tetragonal lanthanum rhodium indium germanide La2Rh4InGe3 in P-4m2 / r²SCAN / shortest Rh–Ge distance 2.44 angstrom / shortest Rh–In distance 2.63 angstrom / shortest La–Rh distance 3.24 angstrom
triclinic C26H30Cl2F2N4O2Pd in P-1 / r²SCAN+rVV10 / shortest N–H distance 1.01 angstrom / shortest H–C distance 1.08 angstrom / shortest C–O distance 1.22 angstrom / shortest N–C distance 1.29 angstrom / shortest C–F distance 1.35 angstrom / C–C nearest-neighbor distance 1.38 angstrom
trigonal Tl3Sc(AsO4)2 in P-3m1 / r²SCAN / shortest As–O distance 1.66 angstrom / shortest Sc–O distance 2.10 angstrom / shortest Tl–O distance 2.55 angstrom
trigonal Mg-Ag-Au compound Mg3AgAu2 in P-3m1 / r²SCAN / shortest Mg–Au distance 2.78 angstrom / shortest Mg–Ag distance 2.84 angstrom
orthorhombic Nb-Rh-Zn compound Nb14RhZn in Cmmm / r²SCAN / shortest Nb–Rh distance 2.76 angstrom / Nb–Nb nearest-neighbor distance 2.78 angstrom / shortest Nb–Zn distance 2.81 angstrom
Co2RhSe6 in C2/m / r²SCAN / shortest Co–Se distance 2.32 angstrom / shortest Rh–Se distance 2.48 angstrom
monoclinic Ca-Cu compound Ca5Cu in C2/m / r²SCAN / shortest Ca–Cu distance 2.97 angstrom / Ca–Ca nearest-neighbor distance 3.55 angstrom
monoclinic Ca-Ni-Ga compound Ca2NiGa3 in Cm / r²SCAN / shortest Ni–Ga distance 2.46 angstrom / shortest Ca–Ga distance 3.01 angstrom
orthorhombic La4ON3 in Cmmm / r²SCAN / shortest La–N distance 2.61 angstrom / shortest La–O distance 2.64 angstrom
K2Zn4Mn2Si4O15 in Imm2 / r²SCAN+U / shortest Si–O distance 1.59 angstrom / shortest Zn–O distance 1.89 angstrom / shortest Mn–O distance 1.99 angstrom / shortest K–O distance 2.65 angstrom
ScNb(PO4)2(SO4) in Cc / r²SCAN / shortest S–O distance 1.45 angstrom / shortest P–O distance 1.49 angstrom / shortest Nb–O distance 1.89 angstrom / shortest Sc–O distance 2.03 angstrom
cubic europium manganese oxide EuMn7O12 in Im-3 / r²SCAN+U / shortest Mn–O distance 1.94 angstrom / shortest Eu–O distance 2.65 angstrom
orthorhombic dysprosium ruthenium boride Dy2RuB6 in Pbam / r²SCAN / B–B nearest-neighbor distance 1.72 angstrom / shortest Ru–B distance 2.34 angstrom / shortest Dy–B distance 2.60 angstrom
triclinic Mg-In-Bi compound Mg4In5Bi2 in P-1 / r²SCAN / shortest Mg–In distance 3.03 angstrom / shortest Mg–Bi distance 3.05 angstrom / In–In nearest-neighbor distance 3.07 angstrom
orthorhombic sodium barium molybdenum oxide Na2Ba4Mo2O11 in Amm2 / r²SCAN / shortest Mo–O distance 1.79 angstrom / shortest Na–O distance 2.22 angstrom / shortest Ba–O distance 2.67 angstrom
Cs2ReI4Br2 in C2/m / r²SCAN+rVV10 / shortest Re–Br distance 2.51 angstrom / shortest Re–I distance 2.74 angstrom / shortest Cs–Br distance 3.65 angstrom
CaLaAuSi3 in Fmmm / r²SCAN / Si–Si nearest-neighbor distance 2.35 angstrom / shortest Au–Si distance 2.40 angstrom / shortest La–Si distance 3.19 angstrom / shortest Ca–Au distance 3.24 angstrom
cubic sodium iridium phosphide NaIr4P12 in Im-3 / r²SCAN / P–P nearest-neighbor distance 2.26 angstrom / shortest Ir–P distance 2.37 angstrom / shortest Na–P distance 3.08 angstrom
hexagonal RbCuCl3 (rubidium copper trichloride) in P6_3/mmc / r²SCAN+rVV10 / shortest Cu–Cl distance 2.42 angstrom / shortest Rb–Cl distance 3.43 angstrom
tetragonal lanthanum nickel palladium carbide La2NiPdC in P4/mmm / r²SCAN / shortest Ni–C distance 1.81 angstrom / shortest La–C distance 2.66 angstrom / shortest La–Pd distance 3.22 angstrom
orthorhombic lithium silver tin chloride LiAgSnCl4 in Imma / r²SCAN+rVV10 / shortest Li–Cl distance 2.38 angstrom / shortest Ag–Cl distance 2.75 angstrom / shortest Sn–Cl distance 2.82 angstrom
tetragonal Ti-Nb-Pd compound TiNbPd2 in P4/mmm / r²SCAN / Pd–Pd nearest-neighbor distance 2.79 angstrom / shortest Ti–Nb distance 2.79 angstrom
orthorhombic Ba-In-Sn compound Ba2In5Sn3 in Ibam / r²SCAN / shortest In–Sn distance 2.85 angstrom / In–In nearest-neighbor distance 2.96 angstrom / shortest Ba–In distance 3.85 angstrom
hexagonal La3RhPdPtSn3 in P-6 / r²SCAN / shortest Rh–Sn distance 2.80 angstrom / shortest Pd–Sn distance 2.95 angstrom / shortest Pt–Sn distance 2.98 angstrom / shortest La–Pt distance 3.10 angstrom
rhombohedral lithium praseodymium selenide Li3PrSe3 in R-3 / r²SCAN / shortest Li–Se distance 2.57 angstrom / shortest Pr–Se distance 2.97 angstrom
tetragonal thallium magnesium chromium fluoride Tl2MgCrF6 in I4/mmm / r²SCAN+U / shortest Cr–F distance 1.99 angstrom / shortest Mg–F distance 2.00 angstrom / shortest Tl–F distance 2.92 angstrom
BaCu2Sb3 in I4/mmm / r²SCAN+rVV10 / shortest Cu–Sb distance 2.59 angstrom / shortest Ba–Cu distance 3.42 angstrom
Cs3YbBr6 in P42/m / r²SCAN+rVV10 / shortest Yb–Br distance 2.75 angstrom / shortest Cs–Br distance 3.58 angstrom
rhombohedral lithium scandium indium iodide LiScIn2I6 in R3 / r²SCAN+rVV10 / shortest Sc–I distance 2.87 angstrom / shortest Li–I distance 2.90 angstrom / shortest In–I distance 3.46 angstrom
hexagonal La-Rh-Ga-Sn compound La3RhGa3Sn2 in P-62m / r²SCAN / Ga–Ga nearest-neighbor distance 2.78 angstrom / shortest Rh–Ga distance 2.78 angstrom / shortest La–Rh distance 2.90 angstrom / shortest Ga–Sn distance 3.07 angstrom
orthorhombic Sr-Mg-Ni-Zn compound SrMgNiZn2 in Imm2 / r²SCAN / shortest Ni–Zn distance 2.42 angstrom / shortest Mg–Ni distance 2.58 angstrom / shortest Sr–Zn distance 3.23 angstrom
WFeRhPt in I-4m2 / r²SCAN / shortest Rh–Pt distance 2.71 angstrom / shortest W–Fe distance 2.71 angstrom